At the r2SCAN+U shifted to the HSE06 gap level, orthorhombic Fe3La2CaO9 (Pnma, No. 62) shows a calculated energy difference ΔE (absorption onset minus band gap) of 0.11 eV, a direct absorption edge (α = 10 μm⁻¹) of 1.25 eV, a direct optical absorption coefficient α at λ = 589 nm of 12 per μm and a limiting efficiency of a 0.5-micrometre-thick solar cell based on the direct absorption spectrum of 24.2 %.
At the r2SCAN+rVV10 shifted to the HSE06 gap level, triclinic USe2I2 (P-1, No. 2) shows a calculated energy difference ΔE (absorption onset minus band gap) of 0.09 eV, a direct absorption edge (α = 10 μm⁻¹) of 3.10 eV, a direct optical absorption coefficient α at λ = 589 nm of 0.00 per μm and a limiting efficiency of a 0.5-micrometre-thick solar cell based on the direct absorption spectrum of 14.9 %.